DFT results

hexagonal BaAgSb (P-6m2, no. 187) by PET-OMAD-S (machine-learned potential) -> entropy at 298.15 K 145.65 J/(mol K)
tetragonal CaLaSe2 (P4/mmm, no. 123) by DFT (PBEsol) -> entropy at 298.15 K 148.88 J/(mol K)